Computed values

ML MoS₂ with a Mg(OH)₂(0001) [P-3m1] overlayer was studied in r2SCAN+rVV10 (remark: this method missed its lab check), where its static dielectric constant κ of the film's parent bulk crystal perpendicular to the interface equals 4.10 and its optical permittivity ε_opt of the film material (bulk crystal, along the film normal) equals 2.56.